r²SCAN+U gives the (010) surface of FeSbO4 [Cmmm] (ending in O over FeSbO2) a filled surface-state level above Ev of 0.15 eV and a direction-averaged surface stress (tensile positive) of 1.9 N/m.
r2SCAN gives the (11-1) surface of LuNbO4 [P2/c] (ending in O over 2 O) a filled surface-state level above Ev of 0.18 eV and a direction-averaged surface stress (tensile positive) of 2.6 N/m.
r²SCAN+U predicts that Ca2MnO4(1 1 0) surface [I4/mmm] (terminated by a half-occupied layer of O, with Ca2MnO2 beneath) has a filled surface-state level above Ev of 0.35 eV and a direction-averaged surface stress (tensile positive) of 0.6 N/m.
r2SCAN gives the (010) surface of CdZn3O4 [Pmn21] (ending in CdZnO over O) a filled surface-state level above Ev of 0.20 eV and a direction-averaged surface stress (tensile positive) of -0.9 N/m.
r2SCAN gives the (20-1) surface of N-Nb2O5 [C2/m] (ending in O (out of NbO) over Nb (out of NbO2), 2 O (out of NbO2), Nb (out of NbO) and 2 O) a filled surface-state level above Ev of 0.19 eV and a direction-averaged surface stress (tensile positive) of 3.4 N/m.
r2SCAN gives B2O4Sr(0 0 1) surface [Pbcn] (O-terminated, with B beneath) a filled surface-state level above Ev of 0.22 eV, an empty surface state depth below EC of 0.20 eV and a direction-averaged surface stress (tensile positive) of 0.4 N/m.
r2SCAN gives β-In2S3(1 1 0) surface (terminated by a half-occupied layer of In3S6, with In beneath) a filled surface-state level above Ev of 0.38 eV and a direction-averaged surface stress (tensile positive) of 0.9 N/m.
r2SCAN predicts that Cu3La4MoO12(1 0 0) surface [P21/m] (terminated by 4 O, with 2 Cu beneath) has a filled surface-state level above Ev of 0.21 eV and a direction-averaged surface stress (tensile positive) of 0.8 N/m.
r²SCAN+U predicts that GeO6TiV(1 1 0) surface [P42nm] (terminated by 3 O, with Ti2Ge2V2O6 beneath) has a filled surface-state level above Ev of 0.75 eV, an empty surface state depth below EC of 0.18 eV and a direction-averaged surface stress (tensile positive) of 1.4 N/m.
r²SCAN+rVV10 predicts that AsBiTe3(1 0 0) surface [P21/m] (Te-terminated, with AsTe beneath) has a filled surface-state level above Ev of 0.14 eV and a direction-averaged surface stress (tensile positive) of -0.2 N/m.
r²SCAN+rVV10 predicts that AgAuS4Y2(11-20) surface [P-6m2] (AgAuS4Y2-terminated, with AgAuS4Y2 beneath) has a filled surface-state level above Ev of 0.18 eV and a direction-averaged surface stress (tensile positive) of 0.5 N/m.
r²SCAN+rVV10 predicts that the (111) surface of H5As3O10 [P-1] (ending in H over half a plane of O, half a plane of O and O) has a filled surface-state level above Ev of 0.66 eV and a direction-averaged surface stress (tensile positive) of 0.6 N/m.